Computed values

compound  space group  case  functional  remark  result
Pt2IrZr  P4/mmm, tetragonal  Na substituting for Zr (Na_Zr), substituted fraction x = 1/8  r2SCAN+SOC  -  mean density of states in a window of roughly ±0.4 eV centred on E_F 0.580 states/eV per atom
Mo3WZr2  R-3m, rhombohedral  -  HSE06  -  mean density of states in a window of roughly ±0.4 eV centred on E_F 0.417 states/eV per atom
AlNi8Zr3  Cm, monoclinic  Sc substituting for Zr (Sc_Zr) (next to 1 Al, 12 Ni and 3 Zr), substituted fraction x = 1/9  HSE06  -  mean density of states in a window of roughly ±0.4 eV centred on E_F 0.494 states/eV per atom
Heusler-type trimanganese silicide  -  As substituting for Si (As_Si), substituted fraction x = 1/8  r²SCAN  doubtful: the cells may be in different spin or electronic states, so their differences needn't come from the stated change  mean density of states in a window of roughly ±0.4 eV centred on E_F 0.549 states/eV per atom; degree of spin polarisation around E_F 98.48 %; total spin moment per cell 9 Bohr magnetons; maximum site-projected spin moment 3.147 Bohr magnetons